Computed values

Compound; Symmetry; Functional; Result
Cm(NO3)(OH)2; P21; r2SCAN+rVV10; "electron mass within layers 7.1 m_e; electron density of states mass 20 m_e; effective density of conduction states at 300 K 2.2e+21 per cm³; distance to the next conduction band of its spin 0.00 eV; hole mass 23 m_e; hole mass within layers 16 m_e"
AuScTe2; P21/c; r2SCAN+rVV10; "electron mass within layers 0.71 m_e; electron density of states mass 1.8 m_e; effective density of conduction states at 300 K 5.9e+19 per cm³; distance to the next conduction band 0.16 eV; hole mass 0.63 m_e; hole mass within layers 0.50 m_e"
AuGaI3Br; P1; r2SCAN+rVV10; "electron mass within layers 0.80 m_e; electron density of states mass 0.83 m_e; effective density of conduction states at 300 K 1.9e+19 per cm³; distance to the next conduction band 0.88 eV; hole mass 1.2 m_e; hole mass within layers 0.84 m_e"
InCrCl6; C2; r2SCAN+U+rVV10; "electron mass within layers 23 m_e; electron density of states mass 15 m_e; effective density of conduction states at 300 K 1.4e+21 per cm³; distance to the next conduction band of its spin 0.02 eV; hole mass 13 m_e; hole mass within layers 14 m_e"
BiPaSe4; P2/m; r2SCAN+rVV10; "electron mass within layers 2.1 m_e; electron density of states mass 6.7 m_e; effective density of conduction states at 300 K 4.4e+20 per cm³; distance to the next conduction band 0.04 eV; hole mass 0.69 m_e; hole mass within layers 0.51 m_e"
AuSeO4; P-1; r2SCAN+rVV10; "electron mass within layers 2.5 m_e; electron density of states mass 6.3 m_e; effective density of conduction states at 300 K 3.9e+20 per cm³; distance to the next conduction band 1.94 eV; hole mass 4.1 m_e; hole mass within layers 3.4 m_e"
ZrTeSe4; C2/m; r2SCAN+rVV10; "electron mass within layers 0.17 m_e; electron density of states mass 0.25 m_e; effective density of conduction states at 300 K 3.2e+18 per cm³; distance to the next conduction band 0.23 eV; hole mass 0.22 m_e; hole mass within layers 0.17 m_e"
YI2Cl; C2/m; r2SCAN+rVV10; "electron mass within layers 1.3 m_e; electron density of states mass 2.9 m_e; effective density of conduction states at 300 K 1.3e+20 per cm³; distance to the next conduction band 0.04 eV; hole mass 1.2 m_e; hole mass within layers 1.4 m_e"
Zn3(PO4)2·8H2O; C2/m; r2SCAN+rVV10; "electron mass within layers 0.44 m_e; electron density of states mass 0.44 m_e; effective density of conduction states at 300 K 7.4e+18 per cm³; distance to the next conduction band 2.67 eV; hole mass 9.1 m_e; hole mass within layers 7.0 m_e"
Na5H29I2O24; P-1; r2SCAN+rVV10; "electron mass within layers 1.4 m_e; electron density of states mass 1.4 m_e; effective density of conduction states at 300 K 4e+19 per cm³; distance to the next conduction band 0.77 eV; hole density of states mass 23 m_e; effective density of valence states at 300 K 2.8e+21 per cm³"
C2H3AgN3O4Re; P-1; r2SCAN+rVV10; "electron mass within layers 23 m_e; electron density of states mass 12 m_e; effective density of conduction states at 300 K 1e+21 per cm³; distance to the next conduction band 0.00 eV; hole mass 6.4 m_e; hole mass within layers 4.3 m_e"
Ca(N3)2·2H2O; P21/c; r2SCAN+rVV10; "electron mass within layers 5.4 m_e; electron density of states mass 9.1 m_e; effective density of conduction states at 300 K 6.9e+20 per cm³; distance to the next conduction band 0.00 eV; hole mass 5.1 m_e; hole mass within layers 3.5 m_e"
UTe2Br2; C2/m; r2SCAN+rVV10; "electron mass within layers 0.87 m_e; electron density of states mass 3.2 m_e; effective density of conduction states at 300 K 1.4e+20 per cm³; distance to the next conduction band of its spin 0.00 eV; hole mass 1.3 m_e; hole mass within layers 1.8 m_e"
PbInSe2Br; P21/m; r2SCAN+rVV10; "electron mass within layers 0.35 m_e; electron density of states mass 0.76 m_e; effective density of conduction states at 300 K 1.7e+19 per cm³; distance to the next conduction band 0.40 eV; hole mass 0.48 m_e; hole mass within layers 0.33 m_e"
TlMgPO4·6H2O; Pmn21; r2SCAN+rVV10; "electron mass within layers 0.92 m_e; electron density of states mass 1.1 m_e; effective density of conduction states at 300 K 2.8e+19 per cm³; distance to the next conduction band 0.60 eV; hole mass 13 m_e; hole mass within layers 9.5 m_e"